Within r2SCAN, Hf3Zr5In2Bi2 (Imm2) is found to have a formation energy of -0.3 eV per atom.
Within r2SCAN+rVV10, a random alloy of MgSe0.375Te0.625 (P63mc) is found to have a formation energy of -1.2 eV per atom.
Cd2AsI (I-42d) was studied in PBEsol, where its formation energy equals -0.3 eV per atom.
CeB6 (Pm-3m) was studied in revPBE+D3, where its formation energy equals -0.5 eV per atom. In experiments on it, the formation enthalpy is -351.6 kJ/mol (298 K).
LiMgPt2Ru3IrO16 (Imm2) was studied in r2SCAN, where its formation energy equals -1.1 eV per atom.
Within BEEF-vdW, Re8Ge (I4/mmm) is found to have a formation energy of 0.1 eV per atom.
Within r2SCAN+SOC, ScPt2Zn (I4/mmm) is found to have a formation energy of -1.0 eV per atom.
Zr9Ir7In14 (Fm-3m) was studied in r2SCAN, where its formation energy equals -0.6 eV per atom.
CaPt4Bi (F-43m) was studied in r2SCAN, where its formation energy equals -0.6 eV per atom.
Ru6Pt6CuNi3 (Fmm2) was studied in BEEF-vdW (remark: doubtful: it includes the strain energy of another functional's geometry), where its formation energy equals 0.1 eV per atom.
TiSnO2 (P2/m) was studied in r2SCAN+U+rVV10, where its formation energy equals -2.4 eV per atom.
Ta2VB4 (Immm) was studied in RPA@r2SCAN, where its formation energy equals -0.8 eV per atom.
Hf4GeC3 (Pm-3m) was studied in MS2, where its formation energy equals -0.5 eV per atom.
Sr3Nb2O7 (I4/mmm) was studied in r2SCAN, where its formation energy equals -3.1 eV per atom.
Na2MgSi5O12 clinopyroxene was studied in r2SCAN, where its formation energy equals -2.9 eV per atom.
In3Ga2As4Sb (Cm) was studied in PET-OMat-S (machine-learned potential), where its formation energy equals -0.2 eV per atom.